Simulation summary

* C2 S1 Sb1 Zr4 (space group P-6m2): r2SCAN+SOC unit-cell volume (Z = 1) 134.1 Å³
* ZnCd3Hg4Te8 (space group Cm): PET-OMAD-S (machine-learned potential) unit-cell volume 1076 Å³, number of atoms in the cell 32
* Co1 Ge4 Ni1 (space group R-3m): r²SCAN unit cell volume (hexagonal axes) 267.6 Å³, number of formula units Z 3
* Al1 Li1 S2 (space group P-4m2): GAM cell volume (Z = 1) 79.50 Å³